Simulation summary

At the r²SCAN+rVV10 with HSE06 band edges level, interstitial Er in Er2MgSe4 (Fd-3m) (remark: further charges may be stable) shows a number of unpaired non-4f electrons (q = +3) of 0.00 and a number of unpaired non-4f electrons (q = +2) of 1. At the r²SCAN with HSE06 band edges level, Dy_{Zn} in P2S6Zn (C2/c) shows a number of unpaired non-4f electrons (q = +1) of 0.00, a number of unpaired non-4f electrons (q = 0) of 1 and a number of unpaired non-4f electrons (q = -1) of 0.00.